CsCl-type RhGa / DFT (PBE) / net magnetic moment per formula unit: 0.00 μB